First-principles data

Q: What does rSCAN give for tetragonal barium dicarbide (No. 139)?
A: The volume of the conventional unit cell is 138.1 Å³ and the number of atoms in the cell is 6.

Task: estimate the PBEsol result for LaAlTa2O8 (Cmmm).
Answer: conventional cell volume (Z = 2) 297.0 Å³

Q: What does r²SCAN give for Ga3As2Sb (Cmc21)?
A: The unit-cell volume (Z = 4) is 592.6 Å³.

Q: What does r²SCAN give for ThCu2H2 (P6/mmm)?
A: The volume of the conventional unit cell (Z = 1) is 61.36 Å³ and the volume per atom is 12.27 Å³.